Computed values

1. C2H6Cl5SeTa in Cmc21: r2SCAN+D3(BJ) unit cell volume 1032 Å³, number of formula units Z 4
2. FeNi7 in Fm-3m, cubic: MACE-MPA-0 (machine-learned potential) unit cell volume 352.9 Å³, number of formula units Z 4
3. 2H-Ge: PET-OMAD-S (machine-learned potential) cell volume (4 atoms) 91.07 Å³, volume per atom 22.77 Å³
4. K2WCl6 in Fm-3m, cubic: DFT-PBE unit cell volume (Z = 4) 982.9 Å³
5. Y3Si2As in Pmmn, orthorhombic: DFT-r2SCAN cell volume V (12 atoms) 274.2 Å³
6. LaYGa2O6 in I-42m, tetragonal: DFT-PBE unit cell volume (20 atoms) 236.2 Å³
7. Li5PS4Cl2 in Amm2: DFT-r2SCAN conventional cell volume 441.6 Å³, number of formula units Z 2
8. CaF2 in Fm-3m, cubic: DFT-PBE unit-cell volume 167.8 Å³, number of atoms in the cell 12
9. NaLiWO4 in I-4: PET-OMat-S (machine-learned potential) unit-cell volume 238.2 Å³, number of atoms in the cell 14
10. CdI2-type MnI2: r2SCAN+D3 (remark: D3 may have made this false) unit-cell volume 100.6 Å³, number of atoms in the cell 3, volume per atom 33.54 Å³
11. NiAs-type BeTe: r2SCAN+rVV10 unit cell volume (Z = 2) 76.80 Å³
12. Ti2TaIr in Ama2, orthorhombic: DFT-r2SCAN unit cell volume 256.8 Å³, number of atoms in the cell 16
13. SnGe in Pmm2, orthorhombic: PET-MAD-S 1.6 (machine-learned potential) volume of the unit cell 232.7 Å³, number of atoms in the cell 8
14. SbN2F5 in Immm, orthorhombic: r2SCAN+rVV10 unit cell volume 260.3 Å³, number of atoms in the cell 16, volume per atom 16.27 Å³
15. Ga2Al3As2Sb2P in Cm, monoclinic: DFT (LDA) volume of the conventional unit cell (20 atoms) 480.3 Å³
16. Cs4SiTe4 in P-43m: DFT-r2SCAN cell volume (Z = 1) 434.9 Å³
17. kyanite (Al2SiO5): rigid-ion Morse (force field) unit cell volume 290.8 Å³, number of atoms in the cell 32
18. Mn2CuGe in P4/mmm, tetragonal: HSEsol (remark: doubtful: it relaxed to a cell whose proportions differ from the given one's by over 8%) unit cell volume (4 atoms) 58.68 Å³
19. BaSrTi2O6 in Amm2, orthorhombic: DFT-PBE unit cell volume (20 atoms) 258.2 Å³
20. TiSiO4 in P63mc: DFT-HSE06 cell volume (Z = 2) 243.7 Å³
21. Mg3Au2Pb in P4/mmm, tetragonal: DFT-r2SCAN cell volume V 121.3 Å³, number of atoms in the cell 6
22. CdHgZn3O5 in R3m, rhombohedral: DFT-PBEsol unit-cell volume (hexagonal axes) 408.0 Å³, number of atoms in the cell 30
23. SrCeBiAuO6 in P2/m, monoclinic: DFT-r2SCAN volume of the unit cell (Z = 2) 296.6 Å³, volume per atom 14.83 Å³
24. Hg2SnSe4 in P212121, orthorhombic: r2SCAN+rVV10 conventional cell volume (Z = 4) 799.1 Å³
25. full-Heusler ScAu2Al: DFT-r2SCAN unit cell volume 282.3 Å³, number of atoms in the cell 16
26. TiTaAl4 in Amm2, orthorhombic: PET-OMAD-S (machine-learned potential) cell volume V 190.8 Å³, number of formula units Z 2
27. MgZnO2 in Pmmn: MACE-MPA-0 (machine-learned potential) volume of the conventional unit cell 79.30 Å³, number of atoms in the cell 8
28. Pb3Sn3S2Se4 in P-3m1, trigonal: DFT-r2SCAN unit cell volume (Z = 1) 329.1 Å³
29. ScZrInGa in P4mm, tetragonal: DFT-PBEsol unit cell volume (4 atoms) 78.66 Å³, volume per atom 19.67 Å³
30. ScBr3 in P63/mmc: r2SCAN+rVV10 unit cell volume 278.3 Å³, number of atoms in the cell 8
31. Li3YSb2 in P-3m1, trigonal: DFT-HSE06 cell volume (Z = 1) 126.6 Å³
32. LiNbO3-type FeScO3 in R3c: r2SCAN+U volume of the unit cell (hexagonal axes) 326.7 Å³, number of formula units Z 6